{"formula": "PdNiFrF5", "sg": "Imma, No. 74", "xc": "r2SCAN+U", "ΔE_hull [meV atom⁻¹]": 0.0, "density [g cm⁻³]": 6.03, "E_form (SOC) [eV/atom]": -2.190}
{"formula": "MnZnF4", "sg": "Cc, No. 9", "xc": "r2SCAN+U", "ΔE_hull [meV atom⁻¹]": 49, "density [g cm⁻³]": 4.68}
{"formula": "GaLa3O6", "sg": "Cmc2_1, No. 36", "xc": "r²SCAN", "ΔE_hull [meV atom⁻¹]": 0.0, "cohesive energy per atom [eV/atom]": 6.51, "density [g cm⁻³]": 6.12}
{"formula": "Sc2NiBiO6", "sg": "R3, No. 146", "xc": "r2SCAN+U", "ΔE_hull [meV atom⁻¹]": 114, "density [g cm⁻³]": 6.18, "E_form (SOC) [eV/atom]": -2.419}